First-principles data

| crystal | space group | case | method | lowest Γ-point phonon frequency excluding acoustic modes (imaginary reported as negative) [cm⁻¹] |
|---|---|---|---|---|
| CuBiOTe | P4/nmm | -0.75% uniaxial strain along [100] | r2SCAN meta-GGA | 32.46 |